Calculated properties

- Ba8Ga2Sn (space group C2/m): r²SCAN calculated bandgap 0.00 eV
- Zn3WO5 (space group P3): r²SCAN density 7.51 g/cm³, ΔE vs. competing phases 107 meV/atom, E_coh 4.65 eV atom⁻¹
- BiScO4 (space group Cmmm): HSE06 calculated bandgap 1.93 eV
- NiPtPd8Bi2 (space group C2/m), pressurized to 4.5 GPa: LDA DOS within ~0.4 eV of E_F 0.878 states/eV per atom
- BiSb3Se6 (space group P21/m), N on Se's site, site 2e at 0.61 0.25 0.44: r2SCAN+rVV10 with HSE06 band edges (0/1−) level relative to the valence band maximum 0.00 eV, (0/1−) level's depth below the conduction band minimum 0.83 eV
- TlPuSn2Br8 (space group P-1): r2SCAN+U net magnetic moment μ 0.42 μB/atom
- MgZnGa2 (space group Pnma): r²SCAN clean-limit coherence length (r2SCAN) 1182 nm, λ_L (clean limit, r2SCAN) 42 nm, electron–phonon coupling constant times mean square phonon energy 116.8 meV², r2SCAN logarithmically averaged phonon energy ħω_log 11.8 meV
- LiAlSi2O6 (space group C2/c): HSE06 calculated minimum vertical gap between the valence and conduction bands 7.64 eV